Crystal	Space group	Functional	Energy of formation [eV/atom]
MoTeSe	No. 160	vdW-DF-cx	-0.46